Calculations on orthorhombic Mo4Cu3 intermetallic in Fmmm with HISS (remark: doubtful: it relaxed to a cell whose proportions differ from the given one's by over 8%) yield a calculated VBM–CBM gap of 0.00 eV. With DFT-HSE06, we obtain for monoclinic Rb2HAsO4·6H2O in Cc a calculated VBM–CBM gap of 6.20 eV. Calculations on cubic CoMgIn3 intermetallic in Pm-3m with PBEsol+DMFT yield a calculated VBM–CBM gap of 0.00 eV. Calculations on rhombohedral Ac4F3Sb3 in R-3m with G0W0 with spin-orbit coupling yield a calculated VBM–CBM gap of 0.60 eV. With DFT-HSE06, we obtain for Rb2In2As2O in C2/m a calculated VBM–CBM gap of 1.55 eV. With DFT-HSE06, we obtain for tetragonal FrInSn intermetallic in P4/nmm a calculated VBM–CBM gap of 0.00 eV. With DFT-r2SCAN, we obtain for monoclinic La2Mg3Ni2Ga intermetallic in Cm a calculated VBM–CBM gap of 0.00 eV. Calculations on Mg6ZnAl in Amm2 with DFT-HSE06 yield a calculated VBM–CBM gap of 0.00 eV. With DFT-r2SCAN, we obtain for monoclinic Ca3HfO9Si2 in P21/c a calculated VBM–CBM gap of 5.38 eV. Calculations on GaAsO4 in Cmmm with DFT-HSE06 yield a calculated VBM–CBM gap of 2.82 eV. Calculations on tetragonal Cs2GeTe4Zn in I-42m (keeping the Cs2ZnSnTe4 lattice) with DD-r²SCANH yield a calculated VBM–CBM gap of 1.99 eV. Calculations on rhombohedral As15BeIn15Se in R3m with HSEsol yield a calculated VBM–CBM gap of 0.61 eV.